{"formula": "orthorhombic scandium zirconium nitride Sc2ZrN3", "sg": "#71", "xc": "DFT (r2SCAN)", "theoretical band-gap energy [eV]": 0.00}